First-principles data

crystal	symmetry	theory	remark	magnetic moment per formula unit [μB]
B2 CoFe	Pm-3m	RPBE	-	4.41
iridium tetrafluoride	Fdd2, orthorhombic	DFT (PBEsol)	-	1.0
double perovskite LiLa2RuO6	-	r2SCAN meta-GGA	not the ground state	3.0
inverse spinel magnesium gallate	Imma, orthorhombic	HSE06 hybrid DFT	-	0.00
InPo	Fm-3m	r2SCAN+rVV10	-	0.00
Sc2NbVSi2	P-4m2, tetragonal	DFT (PBEsol)	doubtful	0.39
Tl2CdFeCl6	P4mm	r2SCAN+U+rVV10	-	0.00
calcium peroxide	C2/c, monoclinic	r2SCAN meta-GGA	-	0.00
RbCu2FeO3	Pnma, orthorhombic	PBE+U	another spin order may be lower	3.26
Zr5Al3	I4/mcm, tetragonal	r2SCAN meta-GGA	-	2.53
Te2S	Cm, monoclinic	r2SCAN+rVV10	-	0.00
Mn3Al	P63/mmc	MS-PBEl	not the ground state	5.68
Mn2PCl	R3m, rhombohedral	DFT (PBE)	-	0.00
FeNiHf2O6	R3	DFT (PBE)	another spin order may be lower	6.0
RuCoAl	I4mm, tetragonal	DFT (PBE)	another spin order may be lower	2.12
Rb2CuP3S9	P-1, triclinic	HSEsol	-	0.00
KRa2Nb3O10	P1, triclinic	HSE06 hybrid DFT	-	0.00
Co2MnSn	Fm-3m, cubic	HSEsol	in its own antiferromagnetic order	0.00
Ca2PtTiO6	P21/c, monoclinic	r2SCAN meta-GGA	-	0.00
V14Ge7C8	P-6m2	r2SCAN meta-GGA	-	0.00
RhCu3H	Imma, orthorhombic	r2SCAN meta-GGA	-	0.00
Ba2BiFeS5	Pnma, orthorhombic	revPBE+D3	in its own antiferromagnetic order	0.00
KCl3	Pbca	r2SCAN+rVV10	-	0.00
Ba2EuSbO6	R-3	r2SCAN meta-GGA	the magnetic order is undecided	6.0